Computed values

compound	space group	theory	result
Zr5Zn3	P4/mmm	r2SCAN meta-GGA	mean Bader charge (Zn) -1.16 e
orthorhombic La$_3$PTe$_2$	Immm, #71	r²SCAN+rVV10	mean Bader charge (La) 1.56 e; mean Bader charge (P) -1.91 e; mean Bader charge (Te) -1.38 e
tetragonal Mo$_{10}$Si$_5$P	I422, #97	r2SCAN meta-GGA	mean Bader charge (Mo) 0.36 e; mean Bader charge (Si) -0.48 e; mean Bader charge (P) -1.22 e
monoclinic Bi$_2$In$_4$S$_9$	P2$_1$/m, #11	r²SCAN+rVV10	mean Bader charge (Bi) 1.36 e; mean Bader charge (In) 1.42 e; mean Bader charge (S) -0.94 e
triclinic Ge$_4$SeS$_3$	P$\bar{1}$, #2	r²SCAN+rVV10	mean Bader charge (Ge) 0.82 e; mean Bader charge (Se) -0.68 e; mean Bader charge (S) -0.86 e
orthorhombic WRh$_5$Pt$_6$	Immm, #71	r2SCAN meta-GGA	mean Bader charge (W) 1.40 e; mean Bader charge (Rh) 0.09 e; mean Bader charge (Pt) -0.31 e
rhombohedral Pd$_3$PtIn$_4$	R3, #146	r2SCAN meta-GGA	mean Bader charge (Pd) -0.54 e; mean Bader charge (Pt) -0.97 e; mean Bader charge (In) 0.65 e
monoclinic Y$_2$RhAl	P2$_1$/m, #11	r2SCAN meta-GGA	mean Bader charge (Y) 1.51 e; mean Bader charge (Rh) -2.59 e; mean Bader charge (Al) -0.42 e
monoclinic Sc$_6$As$_3$SeS$_2$	C2/m, #12	r2SCAN meta-GGA	mean Bader charge (Sc) 1.66 e; mean Bader charge (As) -1.79 e; mean Bader charge (Se) -1.45 e; mean Bader charge (S) -1.56 e
Na2Cd2TeO6	C2/m	r2SCAN meta-GGA	mean Bader charge (Na) 0.89 e; mean Bader charge (Cd) 1.28 e; mean Bader charge (Te) 3.33 e; mean Bader charge (O) -1.28 e
orthorhombic Y$_2$Al$_2$SnSi	Amm2, #38	r2SCAN meta-GGA	mean Bader charge (Y) 1.55 e; mean Bader charge (Al) 0.50 e; mean Bader charge (Sn) -1.88 e; mean Bader charge (Si) -2.22 e
Ho3Si3O10F	P21/c	r2SCAN meta-GGA	mean Bader charge (Ho) 2.30 e; mean Bader charge (Si) 3.32 e; mean Bader charge (O) -1.60 e; mean Bader charge (F) -0.81 e
tetragonal La$_2$Ni$_2$Al	P4/mbm, #127	r2SCAN meta-GGA	mean Bader charge (La) 1.20 e; mean Bader charge (Ni) -1.03 e; mean Bader charge (Al) -0.34 e
orthorhombic BaPd$_5$Ga$_2$	Immm, #71	r2SCAN meta-GGA	mean Bader charge (Ba) 1.28 e; mean Bader charge (Pd) -0.45 e; mean Bader charge (Ga) 0.47 e
monoclinic PdS$_2$ (palladium disulfide)	P2$_1$/c, #14	r²SCAN+rVV10	mean Bader charge (Pd) 0.39 e; mean Bader charge (S) -0.20 e
monoclinic BaLaI$_4$	C2/c, #15	r²SCAN+rVV10	mean Bader charge (Ba) 1.51 e; mean Bader charge (La) 1.41 e; mean Bader charge (I) -0.73 e